| Formula | Space group | Case | Functional | Remark | Result |
|---|---|---|---|---|---|
| AgPd$_{6}$Sc$_{5}$ | Immm | - | r²SCAN | - | formation energy relative to the convex hull 11 meV atom⁻¹; cohesion energy 4.80 eV per atom; N(E$_{F}$) 0.61 per eV per atom; Sommerfeld constant without mass enhancement 17.4 mJ/(mol K²); crystal density 7.70 g/cc |
| W5AuBi | P3m1 | - | PET-MAD, harmonic, on a structure that the potential relaxed and DFT didn't | - | first phononic band gap edge ratio from a machine-learned interatomic potential (upper/lower, 1 when there is no gap) 1; ZPE (MLIP) 23.7 meV atom⁻¹; vibrational entropy at 298 K from a machine-learning potential 280.0 J/(mol K) |
| amorphous Sb29Ge21S50 | - | - | r2SCAN+rVV10 | a learned potential made the glass | S$_{vib}$(300 K) 4.34 k_B per atom; zero-point energy per atom 33.4 meV atom⁻¹ |
| Ba2Zn2O2TeSe | P3m1 | - | r²SCAN | - | vibrational entropy at 50 K 41.6 J/(mol K); vibrational entropy at 100 K 112.0 J/(mol K); vibrational entropy at 200 K 216.0 J/(mol K); vibrational entropy at 298 K 286.4 J/(mol K); vibrational entropy at 600 K 420.0 J/(mol K); vibrational entropy at 1000 K 520.0 J/(mol K) |
| GaIrRhV | I$\bar{4}$m2 | - | r²SCAN | - | formation energy relative to the convex hull 68 meV atom⁻¹; cohesion energy 5.62 eV per atom; N(E$_{F}$) 0.54 per eV per atom; Sommerfeld constant without mass enhancement 5.12 mJ/(mol K²); crystal density 12.6 g/cc; formation energy with SOC -0.591 eV per atom |
| AgYTe$_{2}$O$_{8}$ | I$\bar{4}$ | - | r²SCAN | - | vibrational entropy at 50 K 26 J/(mol K); vibrational entropy at 100 K 84 J/(mol K); vibrational entropy at 200 K 192 J/(mol K); vibrational entropy at 298 K 277 J/(mol K); vibrational entropy at 600 K 458 J/(mol K); vibrational entropy at 1000 K 604 J/(mol K) |
| ZnPt$_{2}$Y$_{2}$ | Immm | - | r²SCAN | - | formation energy relative to the convex hull 49 meV atom⁻¹; cohesion energy 5.33 eV per atom; N(E$_{F}$) 0.56 per eV per atom; Sommerfeld constant without mass enhancement 6.55 mJ/(mol K²); crystal density 10.25 g/cc; formation energy with SOC -1.102 eV per atom |
| BeLi$_{6}$O$_{4}$ | P6$_{3}$mc | - | PBEsol, quasi-harmonic to first order, at constant pressure, with the electrons' part, if any | - | heat capacity at constant pressure at 300 K by PBEsol 197 J/(mol K) |
| Pt$_{3}$CaO$_{4}$ | Pm$\bar{3}$n | - | r²SCAN | - | formation energy relative to the convex hull 27 meV atom⁻¹; cohesion energy 5.05 eV per atom; N(E$_{F}$) 0.13 per eV per atom; Sommerfeld constant without mass enhancement 2.40 mJ/(mol K²); crystal density 11.71 g/cc; formation energy with SOC -1.230 eV per atom |
| Fe$_{2}$Te | Cmcm | in the unit cell of Ni$_{2}$Te | PBEsol+DMFT | - | Sommerfeld coefficient γ 7.425 mJ/(mol K²) |
| BiGa$_{2}$Y$_{6}$ | Immm | - | r²SCAN | - | formation energy relative to the convex hull 63 meV atom⁻¹; cohesion energy 4.20 eV per atom; N(E$_{F}$) 0.62 per eV per atom; Sommerfeld constant without mass enhancement 13.05 mJ/(mol K²); crystal density 5.80 g/cc; formation energy with SOC -0.562 eV per atom |
| BeGeSb$_{2}$ | I$\bar{4}$2d | - | r2SCAN+rVV10 | - | V(300 K) 25.30 A^3/atom; density ρ at T = 300 K 5.33 g/cc; static bulk modulus 60 GPa; K(T = 0 K) 59 GPa; K(T = 300 K) 58 GPa; heat capacity C$_{p}$ at 300 K 88.4 J/(mol K) |